Formula	Space group	Case	Theory	Remark	Average in-plane normal stress (+ tensile, − compressive) [GPa]
GaAlO3	R3m	+1% biaxial strain in the (0001) plane	rev-vdW-DF2	doubtful	0.505
zinc blende ZnS	-	+1.2% biaxial strain in the (001) plane	DFT-PBEsol	doubtful	0.867